DFT results

Task: estimate the r2SCAN+U result for HgNiPt<sub>3</sub>O<sub>8</sub> [R-3m, #166].
Answer: largest atomic moment 1.68 μB, magnetisation 0.00 T and lead of parallel spins over the best other order -16 meV per magnetic atom